Simulation summary

Task: estimate the DFT-r2SCAN result for FeCo6Ni3 in P4/mmm.
Answer: volume of the unit cell 108.1 Å³ and number of atoms in the cell 10

Q: What does r²SCAN+D3(BJ) give for perfluoronaphthalene (C10F8)?
A: The volume of the unit cell is 432.3 Å³ and the number of atoms in the cell is 36.